Simulation summary

RbTlSe5 (#8) was studied in r2SCAN+rVV10, where its hull distance equals 17 meV atom⁻¹, its atomisation energy per atom equals 2.83 eV/atom, its density ρ equals 5.62 g/cm3 and its heat of formation with spin-orbit effects included equals -0.428 eV/atom.
C5H8S2 (#14) was studied in r2SCAN+rVV10, where its hull distance equals 181 meV atom⁻¹, its atomisation energy per atom equals 4.22 eV/atom and its density ρ equals 1.52 g/cm3.
Bi3SnS6 (#11) was studied in r2SCAN+rVV10, where its hull distance equals 103 meV atom⁻¹, its atomisation energy per atom equals 3.32 eV/atom, its density ρ equals 6.05 g/cm3 and its heat of formation with spin-orbit effects included equals -0.271 eV/atom.
K3AuPb4 (#59) was studied in DFT-r2SCAN, where its hull distance equals 0.0 meV atom⁻¹, its atomisation energy per atom equals 2.52 eV/atom, its density ρ equals 6.23 g/cm3 and its heat of formation with spin-orbit effects included equals -0.376 eV/atom.
C16H13ClO2 (#4) was studied in r2SCAN+rVV10, where its hull distance equals 222 meV atom⁻¹, its atomisation energy per atom equals 5.14 eV/atom and its density ρ equals 1.46 g/cm3.
Within DFT-r2SCAN, BaSeF6 (#166) is found to have a hull distance of 139 meV atom⁻¹, an atomisation energy per atom of 3.81 eV/atom and a density ρ of 4.43 g/cm3.
Within r2SCAN+rVV10, Cs4US4 (I-42m) is found to have a hull distance of 73 meV atom⁻¹, an atomisation energy per atom of 3.85 eV/atom, a density ρ of 4.19 g/cm3 and a heat of formation with spin-orbit effects included of -1.477 eV/atom.
Ba2GaRuO6 (Fm-3m) was studied in DFT-r2SCAN, where its hull distance equals 8 meV atom⁻¹, its atomisation energy per atom equals 5.27 eV/atom and its density ρ equals 7.07 g/cm3.
RuSi4P4 (P1) was studied in DFT-r2SCAN, where its hull distance equals 0.0 meV atom⁻¹, its atomisation energy per atom equals 4.69 eV/atom and its density ρ equals 3.70 g/cm3.
Within DFT-r2SCAN, HfOsIrGa (#216) is found to have a hull distance of 25 meV atom⁻¹, an atomisation energy per atom of 6.78 eV/atom, a density ρ of 16.94 g/cm3 and a heat of formation with spin-orbit effects included of -0.654 eV/atom.
Rb6HgBr8 (R-3) was studied in r2SCAN+rVV10, where its hull distance equals 34 meV atom⁻¹, its atomisation energy per atom equals 2.85 eV/atom, its density ρ equals 4.07 g/cm3 and its heat of formation with spin-orbit effects included equals -1.676 eV/atom.
Rh(O2)F4 (#2) was studied in r2SCAN+rVV10, where its hull distance equals 47 meV atom⁻¹, its atomisation energy per atom equals 3.32 eV/atom and its density ρ equals 3.60 g/cm3.
Within DFT-r2SCAN, Bi2MgSnO6 (#146) is found to have a hull distance of 31 meV atom⁻¹, an atomisation energy per atom of 4.44 eV/atom, a density ρ of 8.17 g/cm3 and a heat of formation with spin-orbit effects included of -1.688 eV/atom.
FrFe2Se3 (#63) was studied in r2SCAN+rVV10, where its hull distance equals 0.0 meV atom⁻¹, its density ρ equals 5.59 g/cm3 and its heat of formation with spin-orbit effects included equals -0.800 eV/atom.
Na2PaU2S6 (C2/m) was studied in r2SCAN+rVV10, where its hull distance equals 76 meV atom⁻¹, its atomisation energy per atom equals 5.34 eV/atom, its density ρ equals 5.64 g/cm3 and its heat of formation with spin-orbit effects included equals -1.732 eV/atom.
Fr5CuSb2 (#166) was studied in r2SCAN+rVV10, where its hull distance equals 0.0 meV atom⁻¹, its density ρ equals 6.49 g/cm3 and its heat of formation with spin-orbit effects included equals -0.453 eV/atom.
Within DFT-r2SCAN, Rb3Tl3HgF8 (#166) is found to have a hull distance of 59 meV atom⁻¹, an atomisation energy per atom of 3.28 eV/atom, a density ρ of 5.98 g/cm3 and a heat of formation with spin-orbit effects included of -2.170 eV/atom.
Within r2SCAN+rVV10, Tl2ReCl4F2 (C2/m) is found to have a hull distance of 27 meV atom⁻¹, an atomisation energy per atom of 3.69 eV/atom, a density ρ of 6.31 g/cm3 and a heat of formation with spin-orbit effects included of -1.447 eV/atom.
Within r2SCAN+rVV10, Rb3KI4 (#13) is found to have a hull distance of 1 meV atom⁻¹, an atomisation energy per atom of 2.86 eV/atom, a density ρ of 3.53 g/cm3 and a heat of formation with spin-orbit effects included of -1.691 eV/atom.
chloraluminite (AlCl3·6H2O) was studied in r2SCAN+rVV10, where its hull distance equals 0.0 meV atom⁻¹, its atomisation energy per atom equals 3.72 eV/atom and its density ρ equals 1.74 g/cm3. When it is measured, the density is 1.66 g/cm³ (single crystal).
Within DFT-r2SCAN, Ag2MgGeO4 (#82) is found to have a hull distance of 42 meV atom⁻¹, an atomisation energy per atom of 4.32 eV/atom and a density ρ of 5.70 g/cm3.
Cu2ZnZrS4 (I-42m) was studied in DFT-r2SCAN, where its hull distance equals 68 meV atom⁻¹, its atomisation energy per atom equals 4.30 eV/atom and its density ρ equals 4.31 g/cm3.
CeCoH6 (#166) was studied in DFT-r2SCAN, where its hull distance equals 0.0 meV atom⁻¹, its atomisation energy per atom equals 3.28 eV/atom and its density ρ equals 5.24 g/cm3.
Within DFT-r2SCAN, Er2UO6 (#71) (remark: 4f levels left out) is found to have a hull distance of 0.0 meV atom⁻¹ and a density ρ of 10.14 g/cm3.